{"compound": "Sr3WO5Cl2", "space_group": "Cmcm", "method": "r²SCAN", "nearest neighbours (W–O) [Å]": 1.74, "nearest neighbours (Sr–O) [Å]": 2.46, "nearest neighbours (Sr–Cl) [Å]": 3.04}
{"compound": "AlN (aluminium nitride)", "space_group": "P4_2/mnm", "system": "substitutional chromium impurity at the aluminum site (Cr_Al), growth conditions most conducive to defect formation", "method": "r2SCAN with HSE06 band edges", "formation energy with Fermi level in mid gap [eV]": 1.58}
{"compound": "strontium gold zinc germanide (Sr2Au3ZnGe4)", "space_group": "P-4m2", "method": "PBEsol + spin-orbit coupling", "plasma energy (a) [eV]": 4.9, "plasma energy (c) [eV]": 3.1}
{"compound": "magnesium manganese iodide (MgMn5I12)", "space_group": "C2/m", "method": "r2SCAN+U+rVV10", "other spins edge below the valence band top [eV]": 0.16, "other spins edge above the conduction band bottom [eV]": 0.15}